First-principles data

formula & space group & functional & D_calc [g/cm^3] & formation energy ΔEcp relative to the most competing phases [meV atom⁻¹] & cohesion energy [eV atom⁻¹] & N(EF) [per eV per atom] \\
\hline
WMoPt2 & Pmm2 & r2SCAN & 18.31 & 6 & 6.54 & 0.65 \\